Calculated properties

monoclinic Al2Y6La (space group #12)
functional: r²SCAN
modulus of rigidity (G): 28.1 GPa
Young's modulus: 69.7 GPa
Poisson's coefficient ν: 0.24
volumetric mass density: 4.46 g/cc
bulk modulus B: 44.8 GPa
AU: 0.94

tetragonal GaZrSc (space group #107)
functional: r²SCAN
lightness (L*): 79
color coordinate a*: -2
yellowness (b*): 5
chroma (C*ab): 6

orthorhombic CuDy2S (space group #63)
functional: r²SCAN
formation energy from the elements: -1.30 eV/atom

monoclinic Ca6Te5Se(10-1) (space group #12), Ca-terminated, with Ca4Te5Se beneath
functional: r²SCAN+rVV10
surface energy σ: 0.47 J/m²

CuGaSnS4 (space group I-4), (100) surface, ending in half a plane of S over half a plane of S and CuGaSn
functional: r²SCAN
position of filled surface states above the valence band edge: 0.54 eV
bulk CBM minus lowest unoccupied surface-state energy: 0.40 eV
mean in-plane tensile surface stress: 0.1 N/m

orthorhombic ordered Cd0.2Zn0.8Se0.8S0.2 (space group #44)
functional: r²SCAN
stiffness coefficient c11: 106 GPa
stiffness coefficient c12: 31.7 GPa
stiffness coefficient c13: 52.9 GPa
stiffness coefficient c22: 108 GPa
stiffness coefficient c23: 53.7 GPa
stiffness coefficient c33: 87.1 GPa

SrRuO3 (space group I4/mcm), +2% uniaxial strain along [001]
functional: PBEsol
net spin moment: 0.33 Bohr magnetons per atom
experiment: unstrained SrRuO3 (orthorhombic perovskite, Pnma): saturation moment per atom = 0.28 μB

rhombohedral RhYBa3O6 (space group #167)
functional: HSE06
electronic contribution to the dielectric constant: 4.36
index of refraction: 2.09
optical birefringence: 0.119
optical reflectivity at photon energies below Eg: 0.124
electronic polarisability: 22.3 Å³ per formula unit

hexagonal SnPdEr (space group #189)
functional: r²SCAN
unscreened free-electron (Drude) plasma energy: 3.22 eV
smallest principal Drude plasma energy ħω_p: 2.69 eV
lowest-energy plasmon: 14.23 eV
−ε1/ε2 at 633 nm: 0.12
opaque-surface solar absorptance α_sol: 47 %
T_vis of a 10 nm film: 29 %

rhombohedral ordered In0.6Ga0.2Al0.2N (space group #160), +1.5% (10-10) biaxial strain
functional: r²SCAN+D4
calculated lowest direct band-gap energy E_dir: 0.405 eV

La2TiIr3Ge4 (space group P-4m2)
functional: r²SCAN
interband ε2 at 3 eV: 10
interband ε2 at 5 eV: 9.1

tetragonal K3SeO4F (space group #140)
functional: HSE06
calculated band gap: 6.21 eV

cubic Au2LaSr (space group #225)
functional: r²SCAN
cell volume per atom: 26.9 Å3/atom

GdFeO3-type MnBiO3
functional: r²SCAN+U
net spin moment: 0.80 Bohr magnetons per atom
experiment: MnBiO3 (monoclinic perovskite, C2/c): saturation moment per atom = 0.72 μB

TiSb on Ge(110)
functional: r²SCAN with HSE06 band edges
remark: this method failed its lab check
barrier height ΦBn: 0.53 eV

cubic Cu3Sc3Sb4 (space group #220)
functional: r²SCAN
cell volume per atom: 20.0 Å3/atom

MnCoRhAl (space group F-43m)
functional: r²SCAN + spin-orbit coupling
m_orb(Rh) for M ∥ [110]: 0.003 μ_B
m_orb(Al) for M ∥ [110]: -0.001 μ_B

cubic Zr2Gd2O7 (space group #227)
functional: r²SCAN and HSE06
electronic contribution to the dielectric constant: 4.19
ε_ion: 35.0
index of refraction: 2.05
optical birefringence: 0.000
optical reflectivity at photon energies below Eg: 0.118
electronic polarisability: 18.2 Å³ per formula unit

monoclinic IrGaSr3O7 (space group #8)
functional: r²SCAN
electronic DOS at the Fermi energy: 0.28 per eV per atom

monoclinic At2Cl (space group #5)
functional: HISS
calculated lowest direct band-gap energy E_dir: 1.966 eV

cubic Cu3NbPo4(100) (space group #215)
functional: r²SCAN+rVV10
surface energy σ: 0.52 J/m²

WCr3 (space group P4/mmm)
functional: r²SCAN
unscreened free-electron (Drude) plasma energy: 3.89 eV
smallest principal Drude plasma energy ħω_p: 3.79 eV
lowest-energy plasmon: 17.21 eV
opaque-surface solar absorptance α_sol: 44 %
T_vis of a 10 nm film: 12 %
spectral extent of optical hyperbolicity: 0.00 eV

C12H16K2MgN12O16 (space group C2/m)
functional: r²SCAN+rVV10
formation energy from the elements: -0.94 eV/atom

monoclinic FeNb2Si2 (space group #12)
functional: HSE06
calculated band gap: 0.00 eV

tetragonal ScBa2O3F (space group #129), using the Ba2YO3F cell parameters
functional: r²SCAN+D3(BJ)-ATM
mean electronic dielectric constant ε∞: 3.496
directionally averaged long-wavelength refractive index: 1.870
optical birefringence (extraordinary minus ordinary): -0.057

Ba2In2O5 (space group Ima2), N on O's site, site 4b at 0.25 0.63 0.37
functional: r²SCAN with HSE06 band edges
unpaired electron count at charge 0: 1
unpaired electron count at charge -1: 0.00

tetragonal OsRb2O2Br4 (space group #139)
functional: HSE06
calculated direct band gap: 2.88 eV
calculated Eg^SOC: 2.88 eV
calculated min. direct gap (incl. SOC): 2.88 eV

tetragonal GaKTe2 (space group #140)
functional: HSE06
calculated band gap: 1.36 eV

monoclinic AlMnCl5 (space group #15)
functional: r²SCAN+U+rVV10
energy separation to the next valence band of the same spin: 0.32 eV

trigonal PaTlCsCl6 (space group #163)
functional: r²SCAN+rVV10
absolute value of the spin moment μS at the Pa site (SOC included): 0.85 μ_B
total spin magnetization with SOC: 0.93 μB per formula unit

rhombohedral Ca3As2 (space group #167)
functional: r²SCAN+rVV10
electron eff. mass (ab plane): 0.32 m_0
me*[001]: 0.18 m_0

Sn–O glass (33.3 at.% Sn and 66.7 at.% O), bromine-for-oxygen substitution, site-averaged
functional: HSE06
remark: this method failed its lab check; a learned potential made the glass; only 1 of 6 sites gave a value
E(0/+) - E_VBM: 2.69 eV
E_CBM - E(0/+): -0.39 eV
E(−/0) - E_VBM: 2.62 eV
E_CBM - E(−/0): -0.32 eV